[HSE06] Zn3Al [Pm-3m, cubic]: unit cell volume = 62.70 Å³, number of formula units Z = 1
[r2SCAN] RuPdZn6 [Fm-3m]: unit-cell volume (32 atoms) = 435.8 Å³
[r2SCAN] InSbS2 [R-3m, rhombohedral]: cell volume V (hexagonal axes, Z = 3) = 299.3 Å³, volume per atom = 24.94 Å³
[SevenNet-l3i5 (machine-learned potential)] Ti2Ir [Fd-3m, cubic]: unit cell volume = 1582 Å³, number of atoms in the cell = 96
[r2SCAN+rVV10] CaSc2HfO6 [R-3, rhombohedral]: volume of the unit cell (hexagonal axes) = 414.3 Å³, number of atoms in the cell = 30, volume per atom = 13.81 Å³
[r2SCAN] Ce5Ga3 [I4/mcm, tetragonal]: volume of the unit cell = 845.4 Å³, number of atoms in the cell = 32
[r2SCAN+rVV10] W2S3Te [P3m1]: unit cell volume = 118.7 Å³, number of formula units Z = 1, volume per atom = 19.78 Å³
[SevenNet-l3i5 (machine-learned potential)] γ-Na2UF6: unit-cell volume = 262.5 Å³, number of atoms in the cell = 18